At the r2SCAN+rVV10 level, HgSn9Se18 [R3m] shows a unit cell volume (hexagonal axes, 84 atoms) of 2290 Å³.
At the optB86b-vdW level, trirutile ZnSb2O6 shows a unit cell volume of 208.8 Å³ and a number of formula units Z of 2.
At the SevenNet-l3i5 (machine-learned potential) level, SnO2 [No. 137] shows a unit cell volume of 71.46 Å³ and a number of formula units Z of 2.
According to PBE+D3(BJ), MoSSe [P-3m1] has a unit cell volume (Z = 4) of 221.1 Å³.
According to SCAN+rVV10, Ba2HgO2Cl2 [C2/m] has a unit cell volume (14 atoms) of 340.8 Å³ and a volume per atom of 24.35 Å³.
According to r2SCAN+rVV10, K2PoI6 [No. 84] has a unit cell volume (Z = 2) of 833.4 Å³ and a volume per atom of 46.30 Å³.
According to PET-OMat-S (machine-learned potential), La2V2O7 [No. 227] has a unit cell volume of 1139 Å³ and a number of atoms in the cell of 88.
At the r²SCAN level, Hf4CoRh3 [No. 139] shows a unit cell volume (Z = 2) of 271.7 Å³.
At the r²SCAN level, Sr2ZnRuO5 [Cmc21] shows a unit cell volume of 472.0 Å³ and a number of formula units Z of 4.
At the r²SCAN level, monoclinic Ga2S3 shows a unit cell volume of 439.4 Å³ and a number of formula units Z of 4.
At the GGA-PBE level, ZrOSe [No. 216] shows a unit cell volume (12 atoms) of 214.8 Å³.
According to GGA-PBEsol, LaSb2O4I [P4/mmm] has a unit cell volume (Z = 1) of 142.6 Å³.
At the LDA level, SO2 [P42/mnm] shows a unit cell volume (Z = 2) of 61.09 Å³.
At the HSE06 level, Na2Zn2GeSn [P-6m2] shows a unit cell volume (6 atoms) of 128.0 Å³.
At the SevenNet-0+D3(BJ) (machine-learned potential) level, zinc-blende InP [F-43m] shows a unit cell volume of 204.2 Å³ and a number of formula units Z of 4.
According to r²SCAN, Y2PdSi2 [No. 127] has a unit cell volume (Z = 2) of 196.3 Å³.
According to GGA-PBEsol, Ba2PtZnN [No. 123] has a unit cell volume of 124.6 Å³, a number of formula units Z of 1 and a volume per atom of 24.91 Å³.
According to optB88-vdW, γ-P3N5 has a unit cell volume (16 atoms) of 150.9 Å³ and a volume per atom of 9.433 Å³.
At the HSE06 level, VMnAl2 [No. 216] shows a unit cell volume of 199.7 Å³, a number of formula units Z of 4 and a volume per atom of 12.48 Å³.
According to GGA-PBE, Li2AgIn [No. 216] has a unit cell volume of 287.5 Å³, a number of atoms in the cell of 16 and a volume per atom of 17.97 Å³.
According to PET-OMAD-S (machine-learned potential), Cd5SSe4 [I-4] has a unit cell volume (20 atoms) of 548.4 Å³ and a volume per atom of 27.42 Å³.
According to r²SCAN, Mn4Ni3As4 [No. 215] has a unit cell volume of 168.7 Å³, a number of formula units Z of 1 and a volume per atom of 15.34 Å³.
According to r²SCAN, CaMgPt2O6 [No. 12] has a unit cell volume of 262.2 Å³, a number of atoms in the cell of 20 and a volume per atom of 13.11 Å³.
According to GGA-PBE, RuSi2 [No. 225] has a unit cell volume of 183.0 Å³ and a number of formula units Z of 4.
At the rVV10 level, C7H3F2As [P21/m] shows a unit cell volume (Z = 2) of 340.3 Å³ and a volume per atom of 13.09 Å³.
According to PET-OMAD-S (machine-learned potential), Hg3CdS2Se2 [No. 35] has a unit cell volume of 429.6 Å³ and a number of formula units Z of 2.
According to HSE06, CsCoFeO4 [No. 146] has a unit cell volume (hexagonal axes, 21 atoms) of 416.0 Å³.
According to r2SCAN+rVV10, Hf2S [No. 194] has a unit cell volume (Z = 2) of 113.6 Å³.
At the r²SCAN level, Cu3AgZn2Si2Se8 [No. 5] shows a unit cell volume (Z = 2) of 699.7 Å³.
At the r2SCANh level, ScAl15Si8Se8 [No. 5] shows a unit cell volume of 1510 Å³ and a number of atoms in the cell of 64.
At the HSE06 level, Ag4Cd2Si2SeSTe6 [No. 1] shows a unit cell volume of 475.2 Å³ and a number of formula units Z of 1.
According to r²SCAN, Pd2Ag7 [No. 189] has a unit cell volume of 152.2 Å³, a number of formula units Z of 1 and a volume per atom of 16.91 Å³.